First-principles data

formula	space group	functional	result
PdRuSi2	P4mm	DFT (LDA)	volume of the unit cell 52.78 Å³; number of atoms in the cell 4
Sn2NF4Br	Pmmm	DFT (LDA)	unit cell volume 164.5 Å³; number of atoms in the cell 8
TiVC2	R3m, No. 160	DFT (r2SCAN)	volume of the conventional unit cell (hexagonal axes, 12 atoms) 116.6 Å³
ScTaPb2Ge2	C2, No. 5	PET-OMAD-S (machine-learned potential)	cell volume V (12 atoms) 242.6 Å³
LaCo2Pt3	Cmmm	hybrid DFT (HSE06)	unit cell volume 212.9 Å³; number of atoms in the cell 12
CdPbTe2	R3m	DFT (PBEsol)	unit-cell volume (hexagonal axes, Z = 6) 942.8 Å³
RuCo2NiSi8	Pmmm, No. 47	DFT (r2SCAN)	cell volume 158.2 Å³; number of atoms in the cell 12
zinc-blende SnGe	-	DFT (r2SCAN)	unit cell volume 230.3 Å³; number of formula units Z 4
Sn2S3Te	P3m1	vdW-DF3-opt2	unit-cell volume 149.7 Å³; number of atoms in the cell 6
Pb2CdO2I2	C2/m, No. 12	r2SCAN+rVV10	unit cell volume (Z = 2) 355.6 Å³; volume per atom 25.40 Å³
Ga3BN2P2	P-4m2	rev-vdW-DF2	volume of the unit cell 110.3 Å³; number of atoms in the cell 8; volume per atom 13.78 Å³
Tm2PdPtBi2	P-4m2, No. 115	PET-OMat-S (machine-learned potential)	unit cell volume (Z = 1) 149.7 Å³